Within r²SCAN, intermetallic Sc2HfRh3 (#65) is found to have a real permittivity ε′ at 633 nm of -3.1 and an imaginary permittivity ε″ at 633 nm of 11.
Within r²SCAN, intermetallic TaCoIr2 (#123) is found to have a real permittivity ε′ at 633 nm of 16 and an imaginary permittivity ε″ at 633 nm of 28.
radium magnesium arsenide (Ra3Mg2As4) (#12) was studied in r²SCAN+rVV10, where its real permittivity ε′ at 633 nm equals 12 and its imaginary permittivity ε″ at 633 nm equals 2.8.
Within r²SCAN+rVV10, copper palladium telluride (CuPdTe4) (#10) is found to have a real permittivity ε′ at 633 nm of -6.3 and an imaginary permittivity ε″ at 633 nm of 16.